Calculated properties

* ZB gallium arsenide, vacancy–Sn complex (v(Ga)–Sn(Ga)): HSE (remark: Sn_Ga–v_Ga can rearrange into a lower defect; v_Ga can rearrange into a lower defect) binding energy (positive if they attract) (Sn_Ga(+1) + v_Ga(-1) → Sn_Ga–v_Ga(0)) 0.49 eV, binding energy (positive if they attract) (Sn_Ga(+1) + v_Ga(-2) → Sn_Ga–v_Ga(-1)) 0.70 eV, binding energy (positive if they attract) (Sn_Ga(+1) + v_Ga(-3) → Sn_Ga–v_Ga(-2)) 0.93 eV
* m-hafnium oxide, S–Al complex (S(O)–Al(Hf)): HSE (remark: Al_Hf–S_O(+7) has rearranged away from the named sites; the host may rearrange around Al_Hf–S_O(+7); Al_Hf–S_O(+7) may not be converged; the host may rearrange around Al_Hf(+1); the host may rearrange around S_O(+6); S_O(+6) may not be converged; a level of Al_Hf–S_O may be missing) binding energy (positive if they attract) (Al_Hf(+1) + S_O(+6) → Al_Hf–S_O(+7)) 3.65 eV
* anatase titanium dioxide, vacancy–Nb complex (v(Ti)–Nb(Ti)): HSE binding energy (positive if they attract) (Fermi level at the conduction band's bottom) 0.57 eV
* silicon-I, Si–Te complex (Si(i)–Te(Si)): HSE (remark: the host may rearrange around Te_Si–Si_i(0)) binding energy (positive if they attract) (Te_Si(0) + Si_i(0) → Te_Si–Si_i(0)) 2.29 eV
* hexagonal germanium dioxide, Y–F complex (Y(Ge)–F(O)): HSE (remark: the host may rearrange around F_O–Y_Ge(+2); Y_Ge can rearrange into a lower defect; the host may rearrange around Y_Ge(+1)) binding energy (positive if they attract) (F_O(+1) + Y_Ge(+1) → F_O–Y_Ge(+2)) 0.91 eV
* HfZrO4 (space group Pc), Al on Zr's site next to La on Zr's site, an ordered alloy: HSE (remark: the host may rearrange around Al_Zr–La_Zr(0)) binding energy (positive if they attract) (between neutral defects) 1.57 eV
* InGaZnO4 (IGZO) (space group P2/m, monoclinic), vacancy–Li complex (v(In)–Li(Zn)), atomically ordered alloy: HSE (remark: Li_Zn–v_In(-4) may not be converged; Li_Zn–v_In can rearrange into a lower defect) binding energy (positive if they attract) (Fermi level at the conduction band's bottom) -1.05 eV
* zinc-blende ZnS (space group F-43m), Al on Zn's site next to Cl on S's site: r²SCAN (remark: Al_Zn–Cl_S(+2) is lower with its parts further apart) binding energy (positive if they attract) (Al_Zn(+1) + Cl_S(+1) → Al_Zn–Cl_S(+2)) -0.64 eV